First-principles data

According to PW91, Zr2Si3Ge (Pm) has a unit cell volume of 104.6 Å³, a number of formula units Z of 1 and a volume per atom of 17.43 Å³. At the r²SCAN level, Al2GaNi5 (I4/mmm) shows a unit cell volume of 182.4 Å³ and a number of formula units Z of 2. According to r²SCAN, Fe4Co2SiAs (R-3m) has a unit cell volume (hexagonal axes, 24 atoms) of 270.0 Å³. According to PBEsol, LaCuS2 (P3m1) has a unit cell volume (Z = 1) of 87.05 Å³. At the HSE06+D3(BJ) level, Sn3Se4Te2 (P-3m1) shows a unit cell volume of 236.8 Å³ and a number of atoms in the cell of 9. According to r2SCAN+U, MnHgCs2F6 (Fm-3m) has a unit cell volume (Z = 4) of 704.0 Å³. At the PBEsol level, nickel disilicide (NiSi2) (Fm-3m) shows a unit cell volume of 157.4 Å³ and a number of atoms in the cell of 12. According to WC, LaCrO3 (R-3c) (remark: not the ground state) has a unit cell volume (hexagonal axes) of 347.0 Å³ and a number of atoms in the cell of 30. According to LDA, Zr3C2 (P-3m1) has a unit cell volume of 75.15 Å³ and a number of atoms in the cell of 5. According to r²SCAN, CaCdBeSO4F4 (Pmma) has a unit cell volume (Z = 2) of 314.6 Å³. According to r2SCAN+U, PuScO3 (Pnma) has a unit cell volume of 258.6 Å³ and a number of atoms in the cell of 20. At the PET-MAD-S 1.6 (machine-learned potential) level, SnSrF6 (Fm-3m) shows a unit cell volume (32 atoms) of 673.6 Å³ and a volume per atom of 21.05 Å³. According to r²SCAN, CoAl5 (I4/mcm) has a unit cell volume of 367.0 Å³ and a number of formula units Z of 4. According to PBEsol, KLiAg3NBr2 (R3m) has a unit cell volume (hexagonal axes) of 505.8 Å³ and a number of formula units Z of 3. According to SevenNet-l3i5 (machine-learned potential), SnPb2STeSe (Cm) has a unit cell volume (24 atoms) of 726.1 Å³. According to HSE06, ordered V2Ga0.5Al0.5N (P-6m2) has a unit cell volume (8 atoms) of 90.84 Å³. According to rev-vdW-DF2, Mo3ZrSe5Te3 (P3m1) has a unit cell volume of 275.5 Å³ and a number of formula units Z of 1. At the MACE-MPA-0 (machine-learned potential) level, Ru2Ba3KO9 (P63/mmc) shows a unit cell volume of 533.2 Å³ and a number of formula units Z of 2. At the PBE0 level, V2AgCuO6 (R3) (remark: doubtful: it relaxed to a cell whose proportions differ from the given one's by over 8%) shows a unit cell volume (hexagonal axes) of 354.1 Å³, a number of formula units Z of 3 and a volume per atom of 11.80 Å³. At the PBEsol level, L12 Ag3Au shows a unit cell volume (Z = 1) of 66.62 Å³. At the r²SCAN level, Li3Cu3Ag (P-6m2) shows a unit cell volume (Z = 1) of 96.53 Å³. According to r²SCAN, La12Ir6In (Im-3) has a unit cell volume (38 atoms) of 1140 Å³. According to r²SCAN, holmium oxysulfate (Ho2O2(SO4)) (C2/c) has a unit cell volume (36 atoms) of 414.7 Å³. According to PET-OMat-S (machine-learned potential), Al3Ga3In2P8 (P3m1) has a unit cell volume of 355.2 Å³ and a number of formula units Z of 1. At the PET-OMat-S (machine-learned potential) level, RbAuC2N2 (R-3) shows a unit cell volume (hexagonal axes) of 1487 Å³ and a number of atoms in the cell of 54. According to r²SCAN, Al2Zn3P4 (P-42c) has a unit cell volume of 342.2 Å³ and a number of formula units Z of 2. At the r²SCAN level, Ca6Ge2O (P21/c) shows a unit cell volume of 451.3 Å³ and a number of atoms in the cell of 18. At the PBE+U level, Mn2ScF8 (I-42m) shows a unit cell volume (22 atoms) of 263.8 Å³. According to PET-OMAD-S (machine-learned potential), RhPt8Al2 (C2/m) has a unit cell volume of 320.8 Å³, a number of formula units Z of 2 and a volume per atom of 14.58 Å³. According to PBEsol, Al3As2P (Imm2) has a unit cell volume (12 atoms) of 264.0 Å³. According to PBE, manganese ditelluride (MnTe2) (Fd-3m) has a unit cell volume (Z = 16) of 1302 Å³. According to PET-OMat-S (machine-learned potential), VHf3B4 (Pm) has a unit cell volume of 96.22 Å³ and a number of formula units Z of 1.